Co2NiBe2Si (space group Cmcm), element: Ni by a learned potential, harmonic, on a structure that the potential relaxed and DFT didn't => ratio of the lowest phonon gap's upper edge to its lower (1 if there is no gap) by a learned potential 1.1, zero-point energy by a learned potential 60.9 meV per atom, vibrational entropy at 298 K by a learned potential 110.4 J/(mol K), mean frequency of Ni's vibrations by a learned potential 220 cm⁻¹, root-mean-square displacement of Ni along one axis at 298 K by a learned potential 0.061 Å
monoclinic Cs₂Ag₂La₂BrCl₉ (space group C2), element: Ag by PET-MAD, harmonic (on a structure that the potential relaxed and DFT didn't) => ratio of the lowest phonon gap's upper edge to its lower (1 if there is no gap) by a learned potential 1, zero-point energy by a learned potential 21.0 meV per atom, vibrational entropy at 298 K by a learned potential 725 J/(mol K), harmonic heat capacity at 298 K by a learned potential 387 J/(mol K), mean frequency of Ag's vibrations by a learned potential 54 cm⁻¹, root-mean-square displacement of Ag along one axis at 298 K by a learned potential 0.271 Å
orthorhombic HfRuH₃ (space group Cmcm), element: H by PET-OMat, harmonic (on a structure that the potential relaxed and DFT didn't) => ratio of the lowest phonon gap's upper edge to its lower (1 if there is no gap) by a learned potential 2.91, zero-point energy by a learned potential 132.1 meV per atom, vibrational entropy at 298 K by a learned potential 79.5 J/(mol K), harmonic heat capacity at 298 K by a learned potential 63.5 J/(mol K), mean frequency of H's vibrations by a learned potential 1089 cm⁻¹, root-mean-square displacement of H along one axis at 298 K by a learned potential 0.140 Å
tetragonal Li₂MgAu₃ (space group P4/mmm), element: Au by a learned potential, harmonic, on a structure that the potential relaxed and DFT didn't => ratio of the lowest phonon gap's upper edge to its lower (1 if there is no gap) by a learned potential 2.04, zero-point energy by a learned potential 36.6 meV per atom, vibrational entropy at 298 K by a learned potential 217.2 J/(mol K), mean frequency of Au's vibrations by a learned potential 67 cm⁻¹, root-mean-square displacement of Au along one axis at 298 K by a learned potential 0.118 Å
tetragonal Sc₂NiIrH (space group P4/mmm), element: H by a learned potential, harmonic, on a structure that the potential relaxed and DFT didn't => ratio of the lowest phonon gap's upper edge to its lower (1 if there is no gap) by a learned potential 2.15, zero-point energy by a learned potential 65.8 meV per atom, vibrational entropy at 298 K by a learned potential 137.5 J/(mol K), mean frequency of H's vibrations by a learned potential 1111 cm⁻¹, root-mean-square displacement of H along one axis at 298 K by a learned potential 0.141 Å
trigonal potassium hexahydridosilicate (K2SiH6) by PET-MAD, harmonic (on a structure that the potential relaxed and DFT didn't) => ratio of the lowest phonon gap's upper edge to its lower (1 if there is no gap) by a learned potential 1.13, zero-point energy by a learned potential 149.2 meV per atom, vibrational entropy at 298 K by a learned potential 118.8 J/(mol K), harmonic heat capacity at 298 K by a learned potential 101.7 J/(mol K)
tetragonal ThTc₂Ru₂B₄ (space group P4₂), element: Th by PET-MAD, harmonic (on a structure that the potential relaxed and DFT didn't) => ratio of the lowest phonon gap's upper edge to its lower (1 if there is no gap) by a learned potential 1.22, zero-point energy by a learned potential 57.5 meV per atom, vibrational entropy at 298 K by a learned potential 207.9 J/(mol K), harmonic heat capacity at 298 K by a learned potential 181.8 J/(mol K), mean frequency of Th's vibrations by a learned potential 91 cm⁻¹, root-mean-square displacement of Th along one axis at 298 K by a learned potential 0.074 Å
Pd2AgCd (space group I4/mmm) by a learned potential, harmonic, on a structure that the potential relaxed and DFT didn't => ratio of the lowest phonon gap's upper edge to its lower (1 if there is no gap) by a learned potential 1, zero-point energy by a learned potential 24.6 meV per atom, vibrational entropy at 298 K by a learned potential 155.2 J/(mol K)
trigonal Ir₂Al₂Ge (space group P-3m1), element: Ge by a learned potential, harmonic, on a structure that the potential relaxed and DFT didn't => ratio of the lowest phonon gap's upper edge to its lower (1 if there is no gap) by a learned potential 1.13, zero-point energy by a learned potential 36.6 meV per atom, vibrational entropy at 298 K by a learned potential 154.0 J/(mol K), mean frequency of Ge's vibrations by a learned potential 176 cm⁻¹, root-mean-square displacement of Ge along one axis at 298 K by a learned potential 0.094 Å
triclinic NaCa₄B₃O₉ (space group P1) by a learned potential, harmonic, on a structure that the potential relaxed and DFT didn't => ratio of the lowest phonon gap's upper edge to its lower (1 if there is no gap) by a learned potential 1.25, zero-point energy by a learned potential 88.9 meV per atom, vibrational entropy at 298 K by a learned potential 284 J/(mol K)
cubic MgPd₂Si (space group Fm-3m) by a learned potential, harmonic, on a structure that the potential relaxed and DFT didn't => ratio of the lowest phonon gap's upper edge to its lower (1 if there is no gap) by a learned potential 1.48, zero-point energy by a learned potential 32.0 meV per atom, vibrational entropy at 298 K by a learned potential 141.2 J/(mol K)
monoclinic RbCrHfF₇ (space group Cm), element: Cr by PET-OMat, harmonic (on a structure that the potential relaxed and DFT didn't) => ratio of the lowest phonon gap's upper edge to its lower (1 if there is no gap) by a learned potential 1.04, zero-point energy by a learned potential 44.2 meV per atom, vibrational entropy at 298 K by a learned potential 302 J/(mol K), harmonic heat capacity at 298 K by a learned potential 217 J/(mol K), mean frequency of Cr's vibrations by a learned potential 211 cm⁻¹